As2 Mg2 O5 (P-1, no. 2) | r²SCAN shifted to the HSE06 gap | refractive index at 589 nm at 26° to the c axis 1.87 | real part of the refractive index at 589 nm with the electric field 44° off the b axis 1.91 | n(589 nm) at 49° from the a axis 1.92
C10H9CuN2O8 (P-1, no. 2) | r²SCAN+rVV10 shifted to the HSE06 gap | refractive index at 589 nm at 12° to the c axis 1.61 | real part of the refractive index at 589 nm with the electric field 51° off the b axis 2.04 | real part of the refractive index at 589 nm with the electric field 40° off the b axis 2.19
Ca3 Lu4 O9 (R3, no. 146) | r²SCAN shifted to the HSE06 gap | n_o(589 nm) 1.91 | refractive index at 589 nm for light polarized along c 1.92
Na3Cr3TiO8 (R-3m) | r²SCAN+U shifted to the HSE06 gap | n_o(589 nm) 2.08 | refractive index at 589 nm for light polarized along c 1.87
C18H12Cl3OP (P-1, no. 2) | r²SCAN+rVV10 shifted to the HSE06 gap | real part of the refractive index at 589 nm with the electric field 45° off the b axis 1.81 | refractive index at 589 nm at 37° to the c axis 1.88 | n(589 nm) at 8° from the a axis 1.93
Pa1 Pd1 Rb1 S3 (Cmcm, no. 63) | r²SCAN+rVV10 shifted to the HSE06 gap | n_a(589 nm) 2.91 | refractive index at 589 nm for light polarized along b 2.56 | refractive index at 589 nm for light polarized along c 4.45
CeCdV2O8 (I-4m2) | r²SCAN shifted to the HSE06 gap | n_o(589 nm) 2.25 | refractive index at 589 nm for light polarized along c 2.43
K1 P2 S6 Sb1 (P21, no. 4) | r²SCAN shifted to the HSE06 gap | refractive index at 589 nm for light polarized along b 2.43 | n(589 nm) at 31° from the a axis 2.49 | refractive index at 589 nm at 33° to the c axis 2.64
Dy3 Er1 S8 Tl4 (R-3m, no. 166) | r²SCAN+rVV10 shifted to the HSE06 gap | n_o(589 nm) 2.73 | refractive index at 589 nm for light polarized along c 2.83
Pr2NiO4 (I4/mmm) | r²SCAN+U shifted to the HSE06 gap | n_o(589 nm) 2.17 | refractive index at 589 nm for light polarized along c 2.27
S3 Sb1 V1 (Pnma, no. 62) | r²SCAN+rVV10 shifted to the HSE06 gap | n_a(589 nm) 3.57 | refractive index at 589 nm for light polarized along b 4.03 | refractive index at 589 nm for light polarized along c 3.37
BiGaCl4 (C2/c) | r²SCAN+rVV10 shifted to the HSE06 gap | refractive index at 589 nm at 8° to the c axis 2.09 | refractive index (589 nm, nearly ⊥ bc plane) 2.16 | refractive index at 589 nm for light polarized along b 2.24
MgVP2O7 (C2) | r²SCAN+U shifted to the HSE06 gap | n(589 nm) at 35° from the a axis 1.68 | refractive index at 589 nm at 47° to the c axis 1.69 | refractive index at 589 nm for light polarized along b 1.70
Cl6 Ge1 Tl2 Zn1 (R-3, no. 148) | r²SCAN+rVV10 shifted to the HSE06 gap | n_o(589 nm) 2.27 | refractive index at 589 nm for light polarized along c 2.24
C11H12O3 (C2, no. 5) | r²SCAN+rVV10 shifted to the HSE06 gap | refractive index at 589 nm for light polarized along b 1.60 | refractive index at 589 nm at 13° to the c axis 1.86 | n(589 nm) at 22° from the a axis 2.07
O6 Rb3 Sb2 Y1 (P-3m1, no. 164) | r²SCAN shifted to the HSE06 gap | n_o(589 nm) 1.93 | refractive index at 589 nm for light polarized along c 1.84